Computed values

Sc3IrRhPb (space group I4/mmm) was studied in PET-MAD-S 1.6 (machine-learned potential), where its bulk modulus B equals 89 GPa.
Within r2SCAN, Pb6Au3K (space group P21/m, no. 11) is found to have a formation energy from the elements of -0.17 eV/atom.
Within r2SCAN, RhCa3Ge3 (space group Cmcm, no. 63) is found to have a ρλ figure of merit along the worst transport axis of 93.2 ×10⁻¹⁶ Ω m².
Within RPA@r2SCAN, SiTe (space group P63mc) is found to have a formation energy from the elements of 0.50 eV/atom.
Ga3InAsSb3 (space group R3m, no. 160) (-3% equibiaxial strain in (0001)) was studied in r2SCAN, where its density of electronic states g(E) within roughly 0.2 eV on either side of the Fermi level equals 0.042 states/eV per atom, its strain energy per atom equals 19.91 meV atom⁻¹ and its ⟨σ∥⟩ (tension positive) equals -3.873 GPa.
AlAg2LaMg (space group I-4m2, no. 119) (at the lattice parameters of MgLaCu2Al) was studied in r2SCAN, where its frequency of the lowest Γ-point optical mode (negative values denote imaginary frequencies) equals 90.79 1/cm.
Within r2SCAN, the Ir5Ru(110) surface (space group P4/mmm, no. 123) (d_slab = 3.8 Å) is found to have a mean nearest-neighbour distance of 2.559 Å, a z_max − z_min of the slab's atomic positions of 1.752 Å and a minimum nearest-neighbour distance of 2.535 Å.
Within r2SCAN, AgCu2Sc8 (space group C2/m, no. 12) is found to have a first-neighbor distance r(Cu–Cu) of 2.68 Å, a Sc–Cu nearest-neighbor distance of 2.70 Å and a Sc–Ag nearest-neighbor distance of 2.89 Å.
CB electrons in C6H4BrCu2N5 (space group Cc, no. 9) was studied in HSE06 + spin-orbit coupling (remark: The electrons are so heavy that they may hop rather than move in bands, which the calculation assumes), where its S at carrier concentration 1e+18 cm⁻³ and T = 600 K equals -760 μV/K, its S at carrier concentration 1e+19 cm⁻³ and T = 600 K equals -561 μV/K, its S at carrier concentration 1e+20 cm⁻³ and T = 600 K equals -363 μV/K and its S at carrier concentration 1e+21 cm⁻³ and T = 600 K equals -166 μV/K.
Within r2SCAN, ordered Mg0.75Zn0.25Au (space group P4/mmm, no. 123) is found to have a DOS(EF) of 0.25 per eV per atom.
Within r2SCAN, Pt3Pd4Mn2 (space group C2/m, no. 12) is found to have a Mn 3d electron count per atom (filled states) of 5.4, a Mn 3d-band center vs. EF (occupied states) of -2.93 eV, a Pd 4d electron count per atom (filled states) of 9.3, a Pd 4d-band center vs. EF (occupied states) of -2.79 eV, a Pt 5d electron count per atom (filled states) of 9.1 and a Pt 5d-band center vs. EF (occupied states) of -3.05 eV.
Au8Cu4Y (space group I4/mmm, no. 139) was studied in r2SCAN, where its average volume per atom equals 16.6 Å³/atom.